First-principles data

SrBeF4 [P21/c], temperature: 300
functional: r²SCAN
lattice thermal conductivity along c at 300 K by the Boltzmann equation in r2SCAN: 1.24 W/(m K)